formula, symmetry, method, remark, result
Ba2GeP2, "P21/c, monoclinic", r2SCAN+SOC, "The undoped crystal's own electrons and holes change the coefficient by 10 μV/K or more up to 10¹⁸ per cm³ at 600 K and up to 10¹⁹ at 900 K, and the second set's often at heavier doping and lower temperature too. Those values, of which some even have their sign reversed, hang on the gap, and on giving electrons and holes the same relaxation time. r2SCAN usually makes a gap too narrow. HSE06 gives these bands a gap of 0.94 eV", intrinsic carrier density at 600 K 1.7e+17 cm^-3; intrinsic carrier density at 900 K 3.3e+18 cm^-3
Ga2Th, "I41/amd, tetragonal", r2SCAN+SOC, "The undoped crystal's own electrons and holes change the coefficient by 10 μV/K or more up to 10²⁰ per cm³ at 300 K, up to 10²⁰ at 600 K and up to 10²¹ at 900 K, and the second set's often at heavier doping and lower temperature too. Those values hang on the overlap, and on giving electrons and holes the same relaxation time. r2SCAN can close a real gap. HSE06 gives these bands no gap", intrinsic carrier density at 300 K 7.5e+19 cm^-3; intrinsic carrier density at 600 K 1.9e+20 cm^-3; intrinsic carrier density at 900 K 3.5e+20 cm^-3
Bi3AsSe3, "P21/m, monoclinic", r2SCAN+SOC, "The undoped crystal's own electrons and holes change the coefficient by 10 μV/K or more up to 10¹⁹ per cm³ at 300 K, up to 10²⁰ at 600 K and up to 10²⁰ at 900 K, and the second set's often at heavier doping and lower temperature too. Those values, of which some even have their sign reversed, hang on the gap, and on giving electrons and holes the same relaxation time. r2SCAN usually makes a gap too narrow. HSE06 gives these bands a gap of 0.04 eV", intrinsic carrier density at 300 K 1.7e+18 cm^-3; intrinsic carrier density at 600 K 1.4e+19 cm^-3; intrinsic carrier density at 900 K 4.9e+19 cm^-3
In3AsSe3, Cm, r2SCAN+SOC, "The undoped crystal's own electrons and holes change the coefficient by 10 μV/K or more up to 10¹⁸ per cm³ at 600 K and up to 10¹⁹ at 900 K, and the second set's often at heavier doping and lower temperature too. Those values, of which some even have their sign reversed, hang on the gap, and on giving electrons and holes the same relaxation time. r2SCAN usually makes a gap too narrow. HSE06 gives these bands a gap of 0.91 eV", intrinsic carrier density at 300 K 1.1e+15 cm^-3; intrinsic carrier density at 600 K 2.8e+17 cm^-3; intrinsic carrier density at 900 K 2.3e+18 cm^-3
LuHCl, "R-3m, rhombohedral", r2SCAN+SOC, "The undoped crystal's own electrons and holes change the coefficient by 10 μV/K or more up to 10²⁰ per cm³ at 300 K, up to 10²⁰ at 600 K and up to 10²⁰ at 900 K, and the second set's often at heavier doping and lower temperature too. Those values, of which some even have their sign reversed, hang on the overlap, and on giving electrons and holes the same relaxation time. r2SCAN can close a real gap. HSE06 gives these bands no gap", intrinsic carrier density at 300 K 5.6e+20 cm^-3; intrinsic carrier density at 600 K 5.8e+20 cm^-3; intrinsic carrier density at 900 K 6.2e+20 cm^-3
SnCdAg2S4, "Pmn21, orthorhombic", r2SCAN+SOC, "The undoped crystal's own electrons and holes change the coefficient by 10 μV/K or more up to 10¹⁹ per cm³ at 900 K, and the second set's often at heavier doping and lower temperature too. Those values hang on the gap, and on giving electrons and holes the same relaxation time. r2SCAN usually makes a gap too narrow. HSE06 gives these bands a gap of 1.41 eV", intrinsic carrier density at 600 K 1.6e+16 cm^-3; intrinsic carrier density at 900 K 3.9e+17 cm^-3
chalcopyrite SnCdP2, -, r2SCAN+SOC, "The undoped crystal's own electrons and holes change the coefficient by 10 μV/K or more up to 10¹⁸ per cm³ at 900 K, and the second set's often at heavier doping and lower temperature too. Those values hang on the gap, and on giving electrons and holes the same relaxation time. r2SCAN usually makes a gap too narrow. HSE06 gives these bands a gap of 1.24 eV", intrinsic carrier density at 600 K 2.8e+15 cm^-3; intrinsic carrier density at 900 K 9.7e+16 cm^-3
CdHgTeS, "R3m, rhombohedral", r2SCAN+SOC, "The undoped crystal's own electrons and holes change the coefficient by 10 μV/K or more up to 10¹⁹ per cm³ at 300 K, up to 10¹⁹ at 600 K and up to 10²⁰ at 900 K, and the second set's often at heavier doping and lower temperature too. Those values, of which some even have their sign reversed, hang on the gap, and on giving electrons and holes the same relaxation time. r2SCAN can close a real gap. HSE06 gives these bands a gap of 0.04 eV", intrinsic carrier density at 300 K 2.6e+18 cm^-3; intrinsic carrier density at 600 K 9.7e+18 cm^-3; intrinsic carrier density at 900 K 2e+19 cm^-3
YNbPt2Sn2, Pmn21, HSE06+SOC, -, intrinsic carrier density at 600 K 1.7e+16 cm^-3; intrinsic carrier density at 900 K 6.9e+17 cm^-3
Au2PdF6, "P-1, triclinic", r2SCAN+SOC, "The undoped crystal's own electrons and holes change the coefficient by 10 μV/K or more up to 10²⁰ per cm³ at 600 K and up to 10²¹ at 900 K, and the second set's often at heavier doping and lower temperature too. Those values, of which some even have their sign reversed, hang on the gap, and on giving electrons and holes the same relaxation time. r2SCAN usually makes a gap too narrow. HSE06 gives these bands a gap of 1.90 eV; The holes are so heavy that they may hop rather than move in bands, which the calculation assumes", intrinsic carrier density at 300 K 1.6e+16 cm^-3; intrinsic carrier density at 600 K 7.3e+18 cm^-3; intrinsic carrier density at 900 K 6.8e+19 cm^-3
BiAu2, "Fd-3m, cubic", r2SCAN+SOC, "The undoped crystal's own electrons and holes change the coefficient by 10 μV/K or more up to 10²¹ per cm³ at 300 K, up to 10²¹ at 600 K and up to 10²¹ at 900 K, and the second set's often at heavier doping and lower temperature too. Those values, of which some even have their sign reversed, hang on the overlap, and on giving electrons and holes the same relaxation time. r2SCAN can close a real gap", intrinsic carrier density at 300 K 1.7e+21 cm^-3; intrinsic carrier density at 600 K 1.7e+21 cm^-3; intrinsic carrier density at 900 K 1.8e+21 cm^-3
AgNO2, Imm2, r2SCAN+SOC, "The undoped crystal's own electrons and holes change the coefficient by 10 μV/K or more up to 10¹⁸ per cm³ at 900 K, and the second set's often at heavier doping and lower temperature too. Those values hang on the gap, and on giving electrons and holes the same relaxation time. r2SCAN usually makes a gap too narrow. HSE06 gives these bands a gap of 2.65 eV", intrinsic carrier density at 900 K 1.5e+17 cm^-3
HgP2, P63/mmc, r2SCAN+SOC, "The undoped crystal's own electrons and holes change the coefficient by 10 μV/K or more up to 10¹⁹ per cm³ at 600 K and up to 10²⁰ at 900 K, and the second set's often at heavier doping and lower temperature too. Those values, of which some even have their sign reversed, hang on the gap, and on giving electrons and holes the same relaxation time. r2SCAN usually makes a gap too narrow. HSE06 gives these bands a gap of 0.27 eV", intrinsic carrier density at 300 K 1e+16 cm^-3; intrinsic carrier density at 600 K 1.3e+18 cm^-3; intrinsic carrier density at 900 K 1e+19 cm^-3
AlNi2Zr2Sb, "I-42d, tetragonal", r2SCAN+SOC, "The undoped crystal's own electrons and holes change the coefficient by 10 μV/K or more up to 10¹⁹ per cm³ at 600 K and up to 10²⁰ at 900 K, and the second set's often at heavier doping and lower temperature too. Those values, of which some even have their sign reversed, hang on the gap, and on giving electrons and holes the same relaxation time. HSE06 gives these bands a gap of 0.71 eV", intrinsic carrier density at 600 K 5.5e+17 cm^-3; intrinsic carrier density at 900 K 1e+19 cm^-3
ordered In0.2Al0.8Sb, "Imm2, orthorhombic", r2SCAN+SOC, -, intrinsic carrier density at 600 K 6.1e+14 cm^-3; intrinsic carrier density at 900 K 5.9e+16 cm^-3
iridarsenite (IrAs2), -, r2SCAN+SOC, "The undoped crystal's own electrons and holes change the coefficient by 10 μV/K or more up to 10¹⁸ per cm³ at 900 K, and the second set's often at heavier doping and lower temperature too. Those values hang on the gap, and on giving electrons and holes the same relaxation time. r2SCAN usually makes a gap too narrow. HSE06 gives these bands a gap of 1.28 eV", intrinsic carrier density at 600 K 2.3e+16 cm^-3; intrinsic carrier density at 900 K 9.8e+17 cm^-3
LiSi, I41/a, HSE06+SOC, -, intrinsic carrier density at 300 K 1.1e+17 cm^-3; intrinsic carrier density at 600 K 3.8e+18 cm^-3; intrinsic carrier density at 900 K 2e+19 cm^-3
Ag2HgGeSe3S, Cm, HSE06+SOC, -, intrinsic carrier density at 600 K 5.5e+15 cm^-3; intrinsic carrier density at 900 K 1.8e+17 cm^-3
BiSb3S6, "P21/m, monoclinic", HSE06+SOC, -, intrinsic carrier density at 600 K 6.3e+14 cm^-3; intrinsic carrier density at 900 K 6.3e+16 cm^-3
KLi2As, Pmmn, r2SCAN+SOC, -, intrinsic carrier density at 600 K 3.5e+14 cm^-3; intrinsic carrier density at 900 K 3.2e+16 cm^-3
Al2CS, P-4m2, HSE06+SOC, -, intrinsic carrier density at 600 K 2.6e+14 cm^-3; intrinsic carrier density at 900 K 2.9e+16 cm^-3
BaMg2P2, P-3m1, r2SCAN+SOC, -, intrinsic carrier density at 900 K 2.1e+16 cm^-3
ordered LaSe1.75S0.25, "P1, triclinic", r2SCAN+SOC, "The undoped crystal's own electrons and holes change the coefficient by 10 μV/K or more up to 10¹⁹ per cm³ at 600 K and up to 10¹⁹ at 900 K, and the second set's often at heavier doping and lower temperature too. Those values hang on the gap, and on giving electrons and holes the same relaxation time. r2SCAN usually makes a gap too narrow", intrinsic carrier density at 300 K 1.9e+16 cm^-3; intrinsic carrier density at 600 K 1.6e+18 cm^-3; intrinsic carrier density at 900 K 8.8e+18 cm^-3
Pt2NiGe, Fmmm, HSE06+SOC, -, intrinsic carrier density at 300 K 5e+20 cm^-3; intrinsic carrier density at 600 K 6.4e+20 cm^-3; intrinsic carrier density at 900 K 8.4e+20 cm^-3
RuP3, "P-1, triclinic", r2SCAN+SOC, "The undoped crystal's own electrons and holes change the coefficient by 10 μV/K or more up to 10¹⁸ per cm³ at 900 K, and the second set's often at heavier doping and lower temperature too. Those values hang on the gap, and on giving electrons and holes the same relaxation time. r2SCAN usually makes a gap too narrow. HSE06 gives these bands a gap of 1.91 eV", intrinsic carrier density at 600 K 2.7e+15 cm^-3; intrinsic carrier density at 900 K 2.7e+17 cm^-3
ordered Mg0.25Cd0.75Te, "Amm2, orthorhombic", r2SCAN+SOC, -, intrinsic carrier density at 900 K 5.5e+15 cm^-3
NbIrSr2O6, "C2/m, monoclinic", r2SCAN+SOC, "The undoped crystal's own electrons and holes change the coefficient by 10 μV/K or more up to 10¹⁸ per cm³ at 900 K, and the second set's often at heavier doping and lower temperature too. Those values hang on the gap, and on giving electrons and holes the same relaxation time. r2SCAN usually makes a gap too narrow. HSE06 gives these bands a gap of 2.55 eV", intrinsic carrier density at 900 K 8.3e+16 cm^-3
Mg2Ba3Sb4, "C2/m, monoclinic", r2SCAN+SOC, "The undoped crystal's own electrons and holes change the coefficient by 10 μV/K or more up to 10²⁰ per cm³ at 300 K, up to 10²⁰ at 600 K and up to 10²⁰ at 900 K, and the second set's often at heavier doping and lower temperature too. Those values, of which some even have their sign reversed, hang on the overlap, and on giving electrons and holes the same relaxation time. r2SCAN can close a real gap. HSE06 gives these bands no gap", intrinsic carrier density at 300 K 5.3e+19 cm^-3; intrinsic carrier density at 600 K 1e+20 cm^-3; intrinsic carrier density at 900 K 1.5e+20 cm^-3
SnZnCu2S4, "P-42c, tetragonal", r2SCAN+SOC, "The undoped crystal's own electrons and holes change the coefficient by 10 μV/K or more up to 10¹⁸ per cm³ at 600 K and up to 10¹⁹ at 900 K, and the second set's often at heavier doping and lower temperature too. Those values, of which some even have their sign reversed, hang on the gap, and on giving electrons and holes the same relaxation time. r2SCAN usually makes a gap too narrow. HSE06 gives these bands a gap of 1.28 eV", intrinsic carrier density at 300 K 9.8e+14 cm^-3; intrinsic carrier density at 600 K 3.1e+17 cm^-3; intrinsic carrier density at 900 K 3.1e+18 cm^-3
ScAl3C3, P63/mmc, HSE06+SOC, -, intrinsic carrier density at 600 K 3.7e+16 cm^-3; intrinsic carrier density at 900 K 7.9e+17 cm^-3
CaSr2P2, "Cmc21, orthorhombic", r2SCAN+SOC, -, intrinsic carrier density at 900 K 2e+15 cm^-3
CaAu2O4, I41/a, r2SCAN+SOC, -, intrinsic carrier density at 900 K 5.2e+15 cm^-3